Ga₂TeSe (space group P6₃mc, No. 186)
functional: LDA
volume of the conventional unit cell (8 atoms): 212.6 Å³

InAl4P2As3 (space group R3m)
functional: r2SCAN
unit cell volume (hexagonal axes): 687.9 Å³
number of formula units Z: 3

Rb₂Au₃Sb₄ (space group Fmmm, No. 69)
functional: r2SCAN
cell volume V: 1190 Å³
number of atoms in the cell: 36
volume per atom: 33.05 Å³

GdPt₂BeSi (space group I4mm, No. 107)
functional: r2SCAN
volume of the conventional unit cell (Z = 2): 160.6 Å³
volume per atom: 16.06 Å³

TaMo₃Au₂ (space group Amm2, No. 38)
functional: PET-OMAD-S (machine-learned potential)
unit cell volume: 192.9 Å³
number of formula units Z: 2

Ga7AlSb8 (space group P-4m2)
functional: PBEsol
conventional cell volume: 457.7 Å³
number of atoms in the cell: 16
volume per atom: 28.61 Å³

SrSnCO (space group P3m1, No. 156)
functional: MACE-MPA-0 (machine-learned potential)
unit cell volume (4 atoms): 77.34 Å³

CdHg₃S₃Te (space group R3m, No. 160)
functional: PBEsol
cell volume (hexagonal axes, 24 atoms): 659.4 Å³

TlSbZr₂O₆ (space group Amm2, No. 38)
functional: PBEsol
unit cell volume: 286.7 Å³
number of formula units Z: 2

CaMgSi₃ (space group Pmn2₁, No. 31)
functional: PET-OMAD-S (machine-learned potential)
unit cell volume (10 atoms): 222.5 Å³

SnGe₂N₄ (space group Imma, No. 74)
functional: PET-MAD-S 1.6 (machine-learned potential)
cell volume: 308.7 Å³
number of atoms in the cell: 28

InAlAsSb (space group P3m1, No. 156)
functional: HSE06
cell volume V (8 atoms): 230.1 Å³